Calculations on CoSn4 in Ccce with PBEsol+DMFT yield an electronic heat capacity coefficient γ of 5.510 mJ/(mol K²).
With r2SCAN+rVV10, we obtain for melt-quenched amorphous Sn–Zn–Ga–O (24.1 at.% Sn, 9.3 at.% Zn, 3.7 at.% Ga and 63 at.% O) (remark: a learned potential made the glass) a vibrational entropy at 300 K of 2.43 k_B per atom and a zero-point energy of 66.9 meV/atom.
With r2SCAN meta-GGA, we obtain for CaLaGa2 in Fm-3m an energy above hull of 77 meV/atom, a cohesive energy of 3.49 eV/atom, a states at Fermi level of 0.65 per eV per atom, an unenhanced Sommerfeld coefficient of 6.16 mJ/(mol K²) and a density of 5.15 g/cm³.
With r2SCAN+rVV10, we obtain for C14H12Co3N2O12 in P-1 a vibrational entropy (50 K) of 30 J/(mol K), a vibrational entropy (100 K) of 120 J/(mol K), a vibrational entropy (200 K) of 314 J/(mol K), a vibrational entropy (298 K) of 486 J/(mol K), a vibrational entropy (600 K) of 924 J/(mol K) and a vibrational entropy (1000 K) of 1342 J/(mol K).